DFT results

Calculations on a Cr(110) coating on zircon-structured ZrSiO₄(100) with r2SCAN+rVV10 yield an interfacial separation of 1.69 Å.
Calculations on a Cu(111) coating on Ga₂O₃(0001) (corundum type) with r2SCAN+rVV10 yield an interfacial separation of 1.89 Å.
With r2SCAN+rVV10, we obtain for an Ag(111) coating on orthorhombic perovskite-structured NaTaO₃(010) an interfacial separation of 2.51 Å.
With r2SCAN+rVV10, we obtain for Rh(111) on BeO(10−10) (wurtzite structure) an interfacial separation of 2.34 Å.
Calculations on a Tl(0001) coating on scheelite-structured BaWO₄(001) with r2SCAN+rVV10 yield an interfacial separation of 2.86 Å.
Calculations on an Ag(111) coating on HfO₂(1̄11) (baddeleyite type) with r2SCAN+rVV10 yield an interfacial separation of 2.06 Å.
Calculations on a Hf(0001) coating on β-NaFeO2-structured LiGaO₂(010) with r2SCAN+rVV10 yield an interfacial separation of 2.12 Å.
Calculations on a Pt₃Sn(111) coating on scheelite-structured SrMoO₄(001) with r2SCAN+rVV10 yield an interfacial separation of 2.25 Å.
With r2SCAN+rVV10, we obtain for a Ni(001) coating on ZrO2-terminated cubic perovskite-structured BaZrO₃(001) an interfacial separation of 1.98 Å.